Calculated properties

* monoclinic palladium bismuth phosphide (Pd₈BiP₂) (space group No. 12): DFT (r2SCAN) conventional cell volume 347.8 Å³, number of formula units Z 2
* rhombohedral rhodium palladium platinum hydride (RhPdPt₂H) (space group No. 160): DFT (r2SCAN) unit cell volume (hexagonal axes) 185.5 Å³, number of atoms in the cell 15
* tetragonal Mn₄Fe₈CoNi₃ intermetallic (space group No. 107): DFT-PBEsol conventional cell volume 352.6 Å³, number of atoms in the cell 32
* rhombohedral scandium aluminum nitride (Sc₄AlN₅) (space group No. 166): DFT-PBEsol unit-cell volume (hexagonal axes) 318.6 Å³, number of formula units Z 3
* orthorhombic cesium copper chloride (Cs₂CuCl₄) (space group No. 62): vdW-DF3-opt2 unit-cell volume 878.6 Å³, number of atoms in the cell 28
* hexagonal mercury beryllium telluride (HgBe₃Te₄) (space group No. 186): r2SCAN+rVV10 cell volume (Z = 2) 401.9 Å³
* cubic barium europium rhenium oxide (Ba₂EuReO₆) (space group No. 225): DFT (r2SCAN) volume of the conventional unit cell (40 atoms) 614.8 Å³, volume per atom 15.37 Å³
* orthorhombic BVO₄ (space group No. 65): SevenNet-0 (machine-learned potential) volume of the unit cell (12 atoms) 101.4 Å³, volume per atom 8.454 Å³
* orthorhombic FeMnNi intermetallic (space group No. 42): MEAM (force field) unit cell volume 141.3 Å³, number of formula units Z 4
* rhombohedral LiInPI (space group No. 160): DFT-PBE volume of the conventional unit cell (hexagonal axes) 332.5 Å³, number of formula units Z 3
* rhombohedral titanium niobium carbide (TiNb₂C₂) (space group No. 166): DFT (r2SCAN) volume of the unit cell (hexagonal axes, Z = 3) 187.9 Å³
* NaAu2AlF6 (space group R-3): r2SCAN0 cell volume (hexagonal axes, 30 atoms) 378.0 Å³, volume per atom 12.60 Å³